Calculations on orthorhombic Rb4Cu3PuCl12 (Fmmm, #69) with r2SCAN+U+rVV10 yield a conventional cell volume (80 atoms) of 2022 Å³ and a volume per atom of 25.28 Å³. With r2SCAN+rVV10, we obtain for trigonal TiTeSe (P3m1, #156) a unit cell volume of 74.37 Å³ and a number of formula units Z of 1. With PBE, we obtain for LiCaAs (Pnma) a volume of the unit cell of 249.0 Å³ and a number of formula units Z of 4. With HSE06, we obtain for orthorhombic Co4PtNi (Pmm2, #25) a volume of the unit cell (6 atoms) of 75.07 Å³ and a volume per atom of 12.51 Å³. Calculations on As2OSe2 (C2/m) with rev-vdW-DF2 yield a conventional cell volume (20 atoms) of 418.3 Å³ and a volume per atom of 20.91 Å³. With MS-B86bl, we obtain for Nd2AlNO3 (I4mm) (remark: doubtful: the cell isn't fully relaxed) a cell volume (14 atoms) of 172.1 Å³ and a volume per atom of 12.29 Å³. Calculations on HfZrO4 (Pc) with MACE-MPA-0 (machine-learned potential) yield a unit cell volume of 144.4 Å³ and a number of atoms in the cell of 12. With PBE, we obtain for ZrTiCr4 (P-3m1) a volume of the unit cell of 171.6 Å³ and a number of atoms in the cell of 12.